Formula, Space group, System, Method, Remark, Result
orthorhombic HfNbP, No. 62, -, DFT (r2SCAN), -, Bader partial charge averaged over Hf sites 1.35 e; Bader partial charge averaged over Nb sites 0.44 e; Bader partial charge averaged over P sites -1.79 e
orthorhombic K3B5O8(OH)2, No. 43, -, DFT (r2SCAN), -, distance between the nearest hydrogen and oxygen atoms 1.07 Å; distance between the nearest boron and oxygen atoms 1.33 Å; distance between the nearest potassium and oxygen atoms 2.65 Å
monoclinic ScTi3Sn7SbO16, No. 10, -, DFT (r2SCAN), -, E_form -2.22 eV per atom
wurtzite AlN, No. 186, H-Zn pair (H_{i}–Zn_{Al}), hybrid DFT (HSE06), -, (+/0) level relative to the valence band maximum 0.09 eV; (+/0) level's depth below the conduction band minimum 5.50 eV; (0/2-) level relative to the valence band maximum 4.08 eV; (0/2-) level's depth below the conduction band minimum 1.52 eV
triclinic CuFeIBr3, No. 1, -, r2SCAN+U+rVV10, -, EFG tensor eigenvalue V_zz for I 30.2 ×10²¹ V/m²; η_Q(I) 0.97; abs(C_Q) for I 503 MHz; maximum iodine nuclear quadrupole resonance (NQR) frequency 134 MHz
monoclinic Sr2GeF8, No. 12, -, DFT (r2SCAN), without LO-TO splitting, highest Γ-point phonon frequency 671 cm^-1
orthorhombic Ag3AsS4, No. 31, H interstitial (H_{i}), DD-RSH-CAM, -, (+/-) level relative to the valence band maximum 1.45 eV; (+/-) level's depth below the conduction band minimum 0.52 eV
orthorhombic Ti3ZnAl2, No. 65, -, DFT (r2SCAN), -, largest spin magnetic moment in an atom-centered sphere 0.86 Bohr magnetons
rhombohedral BaCa2V2O8, No. 148, -, DFT (r2SCAN), -, cell volume per atom 13.6 Å³ per atom
Hf3N2, P-3m1, -, DFT (r2SCAN), -, cell volume per atom 13.8 Å³ per atom
trigonal Al7Ge2Si5Se6, No. 156, -, "a learned potential, harmonic, on a structure that the potential relaxed and DFT didn't", -, "lowest zone-center optical phonon frequency (MLIP, imaginary shown as negative) 14 cm^-1; highest Γ-point phonon frequency without LO-TO splitting (machine-learning potential) 509 cm^-1; MLIP-predicted frequency of the softest cell-doubling mode (negative for an unstable mode) 8 cm^-1; imaginary soft-mode frequency from an ML potential (most negative value, 0 if none) -89 cm^-1; phonon ω_max (MLIP) 509 cm^-1"
tetragonal Li2MnI4, No. 121, -, hybrid DFT (HSE06), -, theoretical energy gap 4.49 eV
tetragonal ZnAlReN4, No. 82, -, hybrid DFT (HSE06), -, magnetic moment per atom 0.00 μB/atom
monoclinic Pt2SnBi2, No. 11, -, r2SCAN+rVV10, -, unscreened intraband plasma energy 4.22 eV; minimum Drude plasma frequency over polarization directions 3.27 eV; lowest plasmon excitation energy 15.24 eV; plasmonic quality factor −ε_1/ε_2 at 633 nm 0.28; absorptance averaged over the solar spectrum in the opaque limit 37 %; visible light transmission (VLT) through a 10 nm film 23 %
tetragonal La5NaS8, No. 82, -, DFT (PBEsol), -, shear modulus (VRH average) 38.63 GPa; E_VRH 98.53 GPa; C11 134.5 GPa; C12 36.70 GPa; C13 44.60 GPa
cubic Au3Sn2Ge3As6, No. 217, -, DFT (r2SCAN), -, magnetic moment per atom 0.00 μB/atom
rhombohedral RuCo3Cu, No. 160, "(11-20) surface, slab thickness = 3.8 Å", DFT (PBEsol), -, magnetic moment per atom 1.11 μB/atom
monoclinic Sr2PdBi2, No. 12, -, r2SCAN+rVV10, -, electronic density of states N(E_F) with SO coupling 0.57 per eV per atom
rhombohedral Pd2AgB, No. 160, -, r2SCAN+SOC, -, density of electronic states g(E) within roughly 0.2 eV on either side of the Fermi level 0.227 states/eV per atom; average v_F 7.980 10⁵ m/s
orthorhombic Li2SrO2, No. 62, -, "r2SCAN+U, at the ground state's structure", -, estimated energy separation from the Ce³⁺ 5d state to the conduction band minimum 1.11 eV
hexagonal SrAg3In2, No. 194, -, DFT (r2SCAN), -, reflectance dip wavelength 480 nm; reflectivity at the dip 59 %
monoclinic Sc2RuSi2, No. 12, -, DFT (r2SCAN), without LO-TO splitting, highest Γ-point phonon frequency 421 cm^-1
LiAc2CoO6, I4/mmm, -, r2SCAN+U, -, magnetic moment per atom 0.00 μB/atom
monoclinic C22H13F, No. 4, -, r2SCAN+rVV10, -, CBM effective mass 4.30 m_e
α-GaF3, -, -, DFT (r2SCAN), -, one-dimensional r.m.s. amplitude of vibration of gallium atoms at 0 K 0.036 Å; one-dimensional r.m.s. amplitude of vibration of fluorine atoms at 0 K 0.060 Å
orthorhombic GaSeI, No. 29, -, r2SCAN+rVV10, -, hole DOS mass m_dh 2.0 m_e; N_v at room temperature 6.9e+19 cm⁻³; energy offset between the first and second valence bands 0.02 eV
Cu3InSn3Bi, Pmm2, -, DFT (PBEsol), -, cell volume per atom 22.0 Å³ per atom
Li2WMo3N6, P63/mcm, -, DFT (r2SCAN), -, E_form -0.74 eV per atom
trigonal (NH4)2TiF6, No. 164, -, r2SCAN+rVV10, -, distance to the convex hull 15 meV atom⁻¹; E_coh per atom 4.08 eV per atom; volumetric mass density 2.43 g/cm^3
monoclinic Au3AlSn2, No. 6, -, DFT (r2SCAN), -, Au 5d PDOS per atom integrated over occupied states 9.6; mean energy of the filled gold 5d states measured from the Fermi level -5.29 eV; Al 3p PDOS per atom integrated over occupied states 2.2; mean energy of the filled aluminum 3p states measured from the Fermi level -4.44 eV; Sn 5s PDOS per atom integrated over occupied states 1.7; mean energy of the filled tin 5s states measured from the Fermi level -6.91 eV
trigonal TaC2O6, No. 147, -, r2SCAN+rVV10, -, volumetric mass density 3.15 g/cm^3; energy relative to the most stable decomposition products 81 meV atom⁻¹; E_coh per atom 6.48 eV per atom
orthorhombic Pt5Sb2, No. 63, -, DFT (r2SCAN), -, EFG tensor eigenvalue V_zz for Sb 7.96 ×10²¹ V/m²; η_Q(Sb) 0.41; abs(C_Q) for Sb 105 MHz; maximum antimony nuclear quadrupole resonance (NQR) frequency 30.4 MHz